Computed values

formula, symmetry, theory, plasma frequency [eV], rms Fermi velocity [×10⁵ m/s], resistivity times mean free path [×10⁻¹⁶ Ω m²], lowest plasma frequency [eV], highest plasma frequency [eV], resistivity times mean free path along best axis [×10⁻¹⁶ Ω m²]
Bi1 Fe1 O6 Pt1, "P-31c, no. 163", r2SCAN+U, 0.70, 1.66, 253, 0.62, 0.74, 240